* orthorhombic Ta3N5(001) deposited on orthorhombic Si2N2O(110): r2SCAN+rVV10 work of separation per unit area 2.61 J/m2, minimum distance across the interface d_min 1.70 Å, interface dipole (ID) -1.36 eV
* Hf3Rh (space group P4/mmm, tetragonal): r2SCAN Hf 5d PDOS at EF (states/eV/Hf atom) 0.90, Rh 4d PDOS at EF (states/eV/Rh atom) 0.55
* YFe2Ga2C (space group P4/mmm, tetragonal): HSE06 wavenumber of the lowest-lying optical phonon at the Brillouin zone centre (negative if imaginary) 132.0 cm-1
* half-Heusler MnPtSn, (111) surface plane, Mn termination above Pt: r2SCAN electron work function 3.70 eV
* Y3Rh2PdSn3 (space group P-62m, hexagonal): r2SCAN a-axis plasma energy 2.6 eV, Drude plasma energy ħω_p in the c direction 4.9 eV
* Y3Co2Zn9 (space group Immm, orthorhombic): r2SCAN number of electrons in occupied 4d states per Y atom 2.7, occupied Y 4d band center relative to the Fermi level -2.14 eV, number of electrons in occupied 3d states per Co atom 7.9, occupied Co 3d band center relative to the Fermi level -2.09 eV, number of electrons in occupied 3d states per Zn atom 9.9, occupied Zn 3d band center relative to the Fermi level -7.40 eV
* HfNb3Ga2C2 (space group P3m1): r2SCAN intraband plasma frequency 3.49 eV, rms electron group velocity at EF 4.45 ×10⁵ m/s, figure of merit ρ0λ 19.4 ×10⁻¹⁶ Ω m², minimum plasma frequency 2.66 eV, highest plasma frequency ωp in any direction 3.84 eV, ρλ product along the best axis 16.8 ×10⁻¹⁶ Ω m²
* PbSnS3 (space group Pnma, orthorhombic): r2SCAN+rVV10 ΔEf -0.60 eV per atom
* TcMn3Po4 (space group Pban): r2SCAN+rVV10 cell volume per atom 29.6 A^3/atom
* AuSbF6 (space group Fm-3m, cubic): r2SCAN + SOC (remark: The undoped crystal's own electrons and holes change the coefficient by 10 μV/K or more up to 10²⁰ per cm³ at 600 K and up to 10²⁰ at 900 K, and the second set's often at heavier doping and lower temperature too. Those values, of which some even have their sign reversed, hang on the gap, and on giving electrons and holes the same relaxation time. r2SCAN usually makes a gap too narrow. HSE06 gives these bands a gap of 1.70 eV) thermopower S (undoped, T = 300 K) -534 uV/K, thermopower S (undoped, T = 600 K) -288 uV/K, thermopower S (undoped, T = 900 K) -215 uV/K
* stannite-type Cu2ZnSiTe4: HSE06 calculated minimum direct band gap 1.17 eV, calculated Eg (with SOC) 0.89 eV, ρ 5.64 g cm⁻³, decomposition energy (negative if stable) -7 meV atom⁻¹; vs experiment: band gap = 1.47 eV (stannite, 300 K, direct), band gap = 1.47 eV (tetragonal), density = 5.77 g/cm³ (stannite, 300 K, X-ray)
* NdCo2In (space group Pmma, orthorhombic): PBEsol spin-resolved plasma frequency (majority channel) 2.5 eV, majority-spin DOS at EF 0.23 per eV per atom, λep for majority-spin carriers 0.30, electron–phonon transport coupling constant λtr for majority-spin carriers 0.29, ωp for minority-spin electrons 2.0 eV, minority-spin DOS at EF 1.19 per eV per atom